Formula & Space group & Case & Functional & Remark & Result \\
\hline
ThPoSe & Pnma & - & r2SCAN+rVV10 & - & total DOS at the Fermi energy calculated with SOC 0.06 per eV per atom \\
In2CaSb2 & P6_3/mmc & - & r2SCAN+rVV10 & metallic, and in good metals electrons carry most of the heat & Pugh's ratio B/G 1.76; vl 3.79 km/s; S-wave velocity VS 2.15 km/s; mean sound velocity vm 2.39 km/s; characteristic Debye temperature Θ 225 K; κph,min 0.45 W m⁻¹ K⁻¹ \\
ZnHg2MgTe4 & P-4m2 & in the CdHg2ZnTe4 lattice & HSE06 & - & calculated lowest direct bandgap 1.080 eV; Hill-averaged shear modulus GH 16.50 GPa; polycrystalline Young's modulus (Hill) 43.38 GPa; elastic modulus C11 65.72 GPa; elastic modulus C12 19.48 GPa; elastic modulus C13 31.82 GPa \\
Mg11La & I4_1/amd & - & r2SCAN & - & λ at the reflectance dip 520 nm; reflectivity at the dip wavelength 73 % \\
PtIrCa2Ge4 & Amm2 & - & r2SCAN & - & elastic stiffness C11 117 GPa; elastic stiffness C12 104 GPa; elastic stiffness C13 36.2 GPa; elastic stiffness C22 174 GPa; elastic stiffness C23 51.1 GPa; elastic stiffness C33 90.6 GPa \\
HgSn2S3 & I4/mmm & - & r2SCAN+SOC & doubtful: it includes the strain energy of another functional's geometry & E_form -0.30 eV per atom \\
CrB-type ScSi & Cmcm & (010) surface & r2SCAN & - & work function 2.57 eV \\
SnPd3Ti2 & P-3m1 & - & r2SCAN & - & calculated Eg (with SOC) 0.00 eV \\
CdBeO2 & I-42d & at 300 K & r2SCAN & - & 100 × F_cubic/F_harmonic at classical thermal displacements 16; percent of heat-carrying phonon scattering due to four-phonon processes 6; percentage contribution of tunneling to thermal conductivity 4 \\
CoV2O6·2H2O & Pnma & - & r2SCAN+U & - & calculated energy band gap 2.42 eV \\
HgMg3Te4 & Pm & - & r2SCAN & - & E_form -0.84 eV per atom \\
TlMnInBr4 & P21/m & - & r2SCAN+U+rVV10 shifted to the HSE06 gap & - & refractive index along the b axis at 589 nm 2.14; n(589 nm) nearly ⊥ bc 2.19; n (λ = 589 nm, E at 4° to c) 2.26 \\
AlPtHf & P-62m & - & PBEsol with spin–orbit coupling & - & resistivity ρa at room temperature 280 micro-ohm cm; c-axis resistivity at room temperature 42 micro-ohm cm \\
InPt7Ca2P3 & I-4m2 & - & r2SCAN & - & electronic density of states at the Fermi level N(EF) 0.31 per eV per atom \\
FeCuF6 & R-3 & for T = 600 K & r2SCAN+U & - & 100 × F_cubic/F_harmonic at classical thermal displacements 27; percent of heat-carrying phonon scattering due to four-phonon processes 14; percentage contribution of tunneling to thermal conductivity 12 \\
Cu2CdGeSe2S2 & C2 & Cu vacancy & HSE06 & - & (0/-) level relative to the valence band maximum 0.05 eV; (0/-) level's depth below the conduction band minimum 1.15 eV \\